* PbCdF₆ (R3̄, no. 148): HSE06 theoretical energy gap 4.30 eV
* La₂AgAlSe₅ (Cmc2₁, no. 36): HSE06 theoretical energy gap 1.86 eV